Calculated properties

[r2SCAN] PtCdPb in No. 62: density = 12.80 g/cm³, energy above competing phases = 75 meV/atom, cohesive energy = 3.42 eV/atom, states at Fermi level = 0.29 per eV per atom
[HSE06@PBE] beta-cristobalite SiO2 in No. 122: calculated band gap = 7.63 eV [observed: SiO2 (phase not stated): band gap = 9.0 eV (indirect)]